First-principles data

Ta2AlC MAX phase (space group P63/mmc); r2SCAN meta-GGA; pressure shift rate of the highest-frequency vibrational mode: 3.3 cm-1/GPa; −d ln ω$_{max}$/d ln V: 1.02; γ$_{min}$ for phonon modes with ω ≥ 50 cm-1: 1.0; B: 208 GPa [measured: bulk modulus = 251 GPa (MAX phase)]
Rh$_3$P$_2$ (space group P$\bar{4}$m2); r2SCAN meta-GGA; pressure shift rate of the highest-frequency vibrational mode: 2.3 cm-1/GPa; −d ln ω$_{max}$/d ln V: 1.20; γ$_{min}$ for phonon modes with ω ≥ 50 cm-1: 1.2; B: 219 GPa